Calculated properties

Within PBE0, Ba5 O21 Si8 in C2/c is found to have an ion-clamped dielectric constant of 2.57, a frequency of the lowest-lying optic mode at the zone centre of -56 1/cm and a top of the phonon spectrum at Γ with the LO–TO correction applied of 1212 1/cm.
Within r2SCAN with HSE06 band edges, Si on B's site in K2Zr(BO3)2 in R-3m (remark: further charges may be stable) is found to have a charge-state transition level (1+/1-) referenced to the VBM of 3.12 eV and a charge-state transition level (1+/1-) under the CBM of 2.17 eV.
Within r2SCAN+U, Mn2FeO5 in Cmcm (remark: metallic, and in good metals electrons carry most of the heat) is found to have a bulk modulus divided by modulus of rigidity of 2.45, a longitudinal sound velocity of 7.47 km s⁻¹, a transverse sound velocity of 3.84 km s⁻¹, a v_m of 4.30 km s⁻¹, a Debye temperature θ_D of 575 K and a minimum lattice contribution to the thermal conductivity of 1.7 W/(m·K).
Nb5 Si3 in I4/mcm was studied in r2SCAN meta-GGA, where its mean imaginary dielectric constant ε₂ due to interband transitions at wavelengths of 800 to 2500 nm equals 40.
Ca2BiAs in P4/mmm was studied in r2SCAN+rVV10, where its modulus of the bismuth nuclear quadrupole coupling e²Qq/h equals 753 MHz, its maximum bismuth nuclear quadrupole resonance (NQR) frequency equals 125 MHz, its arsenic electric field gradient (V_zz) equals -8.92 ×10²¹ V/m², its η_Q(As) equals 0.00, its modulus of the arsenic nuclear quadrupole coupling e²Qq/h equals 67.1 MHz and its maximum arsenic nuclear quadrupole resonance (NQR) frequency equals 33.5 MHz.
Bi1 Ge1 O6 Sb1 in P3̄1c was studied in r2SCAN shifted to the HSE06 gap+SOC, where its refractive index n (λ → ∞) equals 2.14, its ion-clamped dielectric constant equals 4.57, its refractive index at 589 nm equals 2.22, its Δn(λ → ∞) equals 0.013, its birefringence at 589 nm equals 0.021 and its Abbe value equals 19.
Within r2SCAN meta-GGA, As2 Mg1 Pd7 Sb2 in I4/mmm is found to have a DOS at the Fermi level of 0.43 per eV per atom.
Within r2SCAN meta-GGA, Au3 Cu4 Pd4 in Immm is found to have a plasma frequency of 6.09 eV, an rms Fermi velocity ⟨v_F²⟩^(1/2) of 8.56 ×10⁵ m/s, a resistivity–mean free path product (ρλ) of 11.6 ×10⁻¹⁶ Ω m², a smallest principal plasma frequency of 5.35 eV, a largest principal plasma frequency of 6.92 eV and a product of resistivity and electron mean free path along the most favourable axis of 8.39 ×10⁻¹⁶ Ω m².
Pm-3m TiIr3(100) on F-43m LiAlGe(100) was studied in r2SCAN+rVV10, where its minimum distance across the interface d_min equals 2.48 Å and its dipole-induced potential shift at the interface equals 1.07 eV.
Within GGA-PBEsol, c-ZrO₂ is found to have a calculated energy gap of 3.33 eV. Experimentally, it has a band gap of 5.8 eV (cubic fluorite, indirect).
Within r2SCAN meta-GGA, Ag1 Al2 Ca1 Cu2 in Cmmm is found to have a modulus of the aluminum nuclear quadrupole coupling e²Qq/h of 7.60 MHz and a maximum aluminum nuclear quadrupole resonance (NQR) frequency of 2.11 MHz.
Within r2SCAN+rVV10, C₆H₄Cu₂N₂S₂ in Ama2 is found to have a mean Bader basin volume V_Bader of Cu of 15.8 Å^3, a mean Bader basin volume V_Bader of C of 10.3 Å^3, a mean Bader basin volume V_Bader of N of 15.6 Å^3, a mean Bader basin volume V_Bader of H of 5.9 Å^3 and a mean Bader basin volume V_Bader of S of 22.7 Å^3.
K3YU2S6 in C2/m was studied in r2SCAN+rVV10, where its E_hull equals 7 meV atom⁻¹, its E_coh per atom equals 5.04 eV per atom, its theoretical density equals 4.57 g/cm3 and its formation energy with SOC equals -1.894 eV per atom.
YB2 on AlN(10-10) was studied in r2SCAN with HSE06 band edges (remark: this method failed its lab check), where its electron injection barrier equals 2.75 eV and its hole injection barrier equals 2.86 eV.
Within r2SCAN meta-GGA, rhombohedral HoOF (at 600 K) is found to have a lattice thermal conductivity of 3.4 W/(m·K), an isotopically pure lattice thermal conductivity of 3.4 W/(m·K), a lattice thermal conductivity at a grain size of 100 nm of 2.8 W/(m·K), a thermal diffusivity of the lattice of 1.1 mm²/s, an isochoric volumetric heat capacity of 3.08 MJ/(m³ K) and a heat-capacity-weighted anharmonic phonon linewidth as a percentage of frequency of 6.3.
Within HSE06 hybrid DFT, F2 O4 Rb5 V1 in Amm2 is found to have a calculated smallest direct gap of 5.18 eV and a bandgap calculated with spin–orbit coupling (SOC) of 5.18 eV.
Within DFT-LDA, Cs3 K1 O8 in C2 (on the lattice of Cs3RbO8) is found to have a calculated energy gap of 0.00 eV.
Within r2SCAN meta-GGA, Sn1 Te1 Zr1 in I4/mmm is found to have an Im ε_inter at ħω = 0.5 eV of 26, an Im ε_inter at ħω = 0.75 eV of 9.1, an Im ε_inter at ħω = 1 eV of 12, an Im ε_inter at ħω = 1.25 eV of 12, an Im ε_inter at ħω = 1.5 eV of 22 and an Im ε_inter at ħω = 2 eV of 20.
Within r2SCAN+rVV10, non-crystalline Ge–Sb–Se (10 at.% Ge, 11 at.% Sb and 79 at.% Se) (remark: a learned potential made the glass; this method failed its lab check; its conductivities tend to be low) is found to have a κ_AF at 100 K of 0.123 W/(m·K), a κ_AF at 150 K of 0.129 W/(m·K), a κ_AF at 200 K of 0.131 W/(m·K), a κ_AF at 250 K of 0.132 W/(m·K), a κ_AF at 400 K of 0.133 W/(m·K) and a κ_AF at 500 K of 0.134 W/(m·K).
Within r2SCAN meta-GGA, Ga2 In4 La3 in C2/m is found to have a bulk modulus B_0 of 58 GPa.
Within r2SCAN meta-GGA, In1 Ni2 Y1 in P6₃/mmc is found to have a basal-plane ρ_e-ph at 300 K of 19.61 μΩ-cm, a phonon-limited electrical resistivity ρ_c at 300 K of 32.72 μΩ-cm, a λ of 0.400 and an electron MFP at 300 K of 5.344 nm.
Ag4 In1 La5 in P4/mmm was studied in r2SCAN meta-GGA, where its ρ × λ (worst axis) equals 24.1 ×10⁻¹⁶ Ω m².
Within r2SCAN meta-GGA, the 99Ru Mössbauer spectrum of Cu1 Hf3 Ru2 in P4/mmm is found to have a Ru Mössbauer isomer shift with respect to ruthenium metal of -0.03 mm/s and an e²qQ for Ru of 0.03 mm/s.
Within HSE06+BSE, Cs1 H4 Pt1 Rb1 in I4̄m2 is found to have a spectral position of the lowest-energy bright exciton of 2.310 eV.
Within PET-OMat-S (machine-learned potential), stannite-type Cu₂ZnSiTe₄ (remark: without LO-TO splitting) is found to have a highest optical phonon frequency at Γ of 340 1/cm.
Within r2SCAN meta-GGA, Re1 Ti3 in Immm is found to have a formation energy from the elements of -0.27 eV per atom.
Au1 La1 Zn1 in Pnma was studied in r2SCAN meta-GGA, where its plasma frequency equals 3.28 eV, its rms Fermi velocity ⟨v_F²⟩^(1/2) equals 4.51 ×10⁵ m/s, its resistivity–mean free path product (ρλ) equals 22.5 ×10⁻¹⁶ Ω m², its smallest principal plasma frequency equals 2.83 eV, its largest principal plasma frequency equals 3.70 eV and its product of resistivity and electron mean free path along the most favourable axis equals 20.2 ×10⁻¹⁶ Ω m².
Ca1 Pt1 Sr2 in Cmcm was studied in r2SCAN+rVV10, where its bulk modulus B_0 equals 24 GPa.
Within HSE06 hybrid DFT, Br4 Ga1 K1 in R3c is found to have a calculated energy gap of 4.91 eV.
Nb3 S6 Sn1 in P6₃22 was studied in r2SCAN+SOC (remark: The undoped crystal's own electrons and holes change the coefficient by 10 μV/K or more up to 10²¹ per cm³ at 300 K, up to 10²¹ at 600 K and up to 10²¹ at 900 K, and the second set's often at heavier doping and lower temperature too. Those values hang on the overlap, and on giving electrons and holes the same relaxation time. r2SCAN can close a real gap. HSE06 gives these bands no gap), where its Seebeck coefficient along a at zero doping and T = 300 K equals 14 uV/K, its Seebeck coefficient along a at zero doping and T = 600 K equals 27 uV/K, its Seebeck coefficient along a at zero doping and T = 900 K equals 38 uV/K, its thermopower S (undoped, c direction, 300 K) equals 24 uV/K, its thermopower S (undoped, c direction, 600 K) equals 50 uV/K and its thermopower S (undoped, c direction, 900 K) equals 77 uV/K.
Within r2SCAN meta-GGA, C1 Pt4 Ta3 in Cmcm is found to have a volume per atom of 14.9 Å³ per atom.
Within r2SCAN+rVV10, Co1 Cs1 Ho1 Se3 in Cmcm is found to have a centroid of the occupied Se 4p PDOS (E_VBM = 0) of -2.26 eV.